Computed values

DFT-r2SCAN gives SrNiPb₂ in Cmcm a unit cell volume of 427.1 Å³, a number of formula units Z of 4 and a volume per atom of 26.70 Å³.

DFT-PBEsol gives PtB₂O₄ in C2/c a unit cell volume (28 atoms) of 250.1 Å³.

DFT-r2SCAN predicts that lithium fluoride has a unit cell volume of 62.98 Å³, a number of formula units Z of 4 and a volume per atom of 7.873 Å³.

DFT-r2SCAN gives Tl₂CdGeSe₄ in I-42m a unit cell volume of 446.1 Å³ and a number of formula units Z of 2.

r2SCAN+rVV10 predicts that SrInRuO5 in C2/c has a unit cell volume (Z = 8) of 928.0 Å³ and a volume per atom of 14.50 Å³.

MACE-MPA-0 (machine-learned potential) predicts that Ag₃In₄Sn in P4mm has a unit cell volume (Z = 1) of 184.3 Å³ and a volume per atom of 23.04 Å³.

DFT-r2SCAN gives ZrMoGe in I4/mmm a unit cell volume of 212.8 Å³ and a number of atoms in the cell of 12.

DFT-HSE06 predicts that Ag₂Au in I4/mmm has a unit cell volume (Z = 2) of 105.6 Å³.

WC gives Ru₂CuAl₉ in P-3m1 a unit cell volume (12 atoms) of 172.7 Å³ and a volume per atom of 14.39 Å³.

DFT (LDA) gives anti-CdI2-type tantalum hemicarbide a unit cell volume (3 atoms) of 40.04 Å³ and a volume per atom of 13.35 Å³.

DFT-r2SCAN predicts that InGeS in P4/nmm has a unit cell volume of 127.5 Å³ and a number of formula units Z of 2.

DFT-r2SCAN predicts that Ag₃ScO₃ in P-1 has a unit cell volume (70 atoms) of 1030 Å³ and a volume per atom of 14.71 Å³.